DFT results

1. La3Sc2Ge3 (P63/mcm): DFT (r2SCAN) net magnetization 0.34 μ_B/atom
2. PtCu5Co4 (P3m1): GAM net magnetization 0.68 μ_B/atom